We ran r²SCAN+rVV10 on Cs3Sr2UTe6 in C2/m and found that its maximum spin moment within an atomic sphere is 1.70 μ_B.

We ran r²SCAN+U on SrZnV(PO4)2 in P-1 and found that its maximum spin moment within an atomic sphere is 2.23 μ_B.

When PuOF in P4/nmm is calculated with r²SCAN+U, the maximum spin moment within an atomic sphere is 4.41 μ_B.

As measured, CsNiCl3 (P63/mmc) has an ordered moment of 1 μB (hexagonal, for Ni, 1.6 K). We ran r²SCAN+U+rVV10 on cesium nickel chloride in P63/mmc and found that its maximum spin moment within an atomic sphere is 1.67 μ_B and its ΔE (lowest non-altermagnetic order minus lowest altermagnetic order) is -0.5 meV per magnetic atom.

We ran r²SCAN+U on Fe2WO6 in Pnnm and found that its maximum spin moment within an atomic sphere is 3.92 μ_B and its ΔE (lowest non-altermagnetic order minus lowest altermagnetic order) is -12 meV per magnetic atom.

When CrNi2Zn in P4/mmm is calculated with DFT-r2SCAN, the maximum spin moment within an atomic sphere is 2.60 μ_B.

When Tl4Y3NpTe8 in R-3m is calculated with r²SCAN+rVV10, the maximum spin moment within an atomic sphere is 3.82 μ_B.

When ScTi2Te4 in C2/m is calculated with r²SCAN+rVV10, the maximum spin moment within an atomic sphere is 1.11 μ_B.

When Zr4CoRh3 in Pm is calculated with DFT-r2SCAN, the maximum spin moment within an atomic sphere is 0.83 μ_B.

When Mg3MnTa3N8 in R-3m is calculated with DFT-r2SCAN, the maximum spin moment within an atomic sphere is 2.57 μ_B.

We ran DFT-r2SCAN on V4CrGa in C2/m and found that its maximum spin moment within an atomic sphere is 1.97 μ_B.

When Tl2PuI4Br2 in P-1 is calculated with r²SCAN+U, the maximum spin moment within an atomic sphere is 4.20 μ_B.

We ran DFT-r2SCAN on Sr3Cu2FeO9 in P-3m1 and found that its maximum spin moment within an atomic sphere is 2.43 μ_B.

We ran DFT-r2SCAN on Cu3S2F2 in P21/c and found that its maximum spin moment within an atomic sphere is 0.48 μ_B and its ΔE (lowest non-altermagnetic order minus lowest altermagnetic order) is -8.1 meV per magnetic atom.

We ran DFT-r2SCAN on BaCe2NiS5 in I4/mcm and found that its maximum spin moment within an atomic sphere is 1.23 μ_B and its ΔE (lowest non-altermagnetic order minus lowest altermagnetic order) is -20 meV per magnetic atom.

We ran r²SCAN+rVV10 on Y3Te2 in R-3m and found that its maximum spin moment within an atomic sphere is 0.16 μ_B.

When Zr6VRu5 in Immm is calculated with DFT-r2SCAN, the maximum spin moment within an atomic sphere is 2.29 μ_B.

When Ra3CeInS6 in R-3c is calculated with r²SCAN+rVV10, the maximum spin moment within an atomic sphere is 0.99 μ_B.

When YCoZn2 in Cmcm is calculated with DFT-r2SCAN, the maximum spin moment within an atomic sphere is 1.32 μ_B.

When CoTi5Se10 in P-1 is calculated with DFT-r2SCAN, the maximum spin moment within an atomic sphere is 1.87 μ_B.

When Ba2CuMoO6 in I4/mmm is calculated with r²SCAN+U, the maximum spin moment within an atomic sphere is 0.72 μ_B.

We ran r²SCAN+rVV10 on BaYMnTe4 in P21/m and found that its maximum spin moment within an atomic sphere is 4.12 μ_B.

We ran DFT-r2SCAN on Mn2FeRh9 in P4/mmm and found that its maximum spin moment within an atomic sphere is 3.73 μ_B.

We ran DFT-r2SCAN on Co4PtIn5 in P4/mmm and found that its maximum spin moment within an atomic sphere is 1.30 μ_B.

When Li2UN2 in P-3m1 is calculated with DFT-r2SCAN, the maximum spin moment within an atomic sphere is 1.62 μ_B.

When Gd4Hf3O12 in P-1 is calculated with DFT-r2SCAN, the maximum spin moment within an atomic sphere is 6.85 μ_B.

We ran r²SCAN+U on MgFeV(P2O7)2 in P1 and found that its maximum spin moment within an atomic sphere is 4.01 μ_B.

We ran r²SCAN+rVV10 on LiSrGdTe3 in Cmcm and found that its maximum spin moment within an atomic sphere is 7.03 μ_B and its ΔE (lowest non-altermagnetic order minus lowest altermagnetic order) is -0.5 meV per magnetic atom.

We ran DFT-r2SCAN on CaFe4B4 in P42/n and found that its maximum spin moment within an atomic sphere is 1.82 μ_B and its ΔE (lowest non-altermagnetic order minus lowest altermagnetic order) is -101 meV per magnetic atom.

We ran DFT-r2SCAN on BaMn2PN in Cmcm and found that its maximum spin moment within an atomic sphere is 3.32 μ_B and its ΔE (lowest non-altermagnetic order minus lowest altermagnetic order) is -152 meV per magnetic atom.

When YbBiO4 in P2/c is calculated with DFT-r2SCAN, the maximum spin moment within an atomic sphere is 0.93 μ_B.

We ran r²SCAN+U+rVV10 on TlMnSnCl5 in C2/c and found that its maximum spin moment within an atomic sphere is 4.33 μ_B.